Simulation summary

[HSE06 hybrid DFT] HfMnN2 in Pna21, #33: volume of the conventional unit cell = 224.0 Å³, number of atoms in the cell = 16
[vdW-DF3-opt2] KY(TeO3)2 in Pnma: volume of the conventional unit cell (40 atoms) = 682.8 Å³, volume per atom = 17.07 Å³
[r2SCAN meta-GGA] CZnZr2 in Cmcm, #63: volume of the conventional unit cell (16 atoms) = 261.9 Å³, volume per atom = 16.37 Å³
[HSE06+D3] orthorhombic S2Si: volume of the conventional unit cell (Z = 4) = 278.5 Å³, volume per atom = 23.21 Å³
[DFT-LDA] Al2N6Sc3Y in P-3m1, #164: volume of the conventional unit cell (12 atoms) = 125.2 Å³
[r2SCAN meta-GGA] MgSe in P42/mnm, #136: volume of the conventional unit cell = 219.4 Å³, number of formula units Z = 4
[rev-vdW-DF2] GaN in P63/mmc, #194: volume of the conventional unit cell (Z = 2) = 62.72 Å³, volume per atom = 15.68 Å³
[r2SCAN+rVV10] Cu2Ni5Ti in I4/mmm, #139: volume of the conventional unit cell = 176.5 Å³, number of atoms in the cell = 16
[rVV10] C10H12N4O5Se in P1, #1: volume of the conventional unit cell = 301.2 Å³, number of formula units Z = 1
[DFT (PBEsol)] PbCdSeTe in R3m: volume of the conventional unit cell (hexagonal axes, Z = 3) = 330.8 Å³
[r2SCAN+rVV10] cubic N2O4 in Im-3, #204: volume of the conventional unit cell = 437.8 Å³, number of formula units Z = 6, volume per atom = 12.16 Å³
[PET-MAD-S 1.6 (machine-learned potential)] La2Se3 in P21/m, #11: volume of the conventional unit cell = 305.4 Å³, number of atoms in the cell = 10